Simulation summary

Crystal  Space group  System  Theory  Perpendicular relaxation of the outermost silicon atoms away from the slab's central plane [Å]  Perpendicular relaxation of the outermost germanium atoms away from the slab's central plane [Å]
Ni4GeSi3  P21/m  (012) surface, top layer GeSi3, then 4 Ni  DFT (r2SCAN)  -0.19  0.07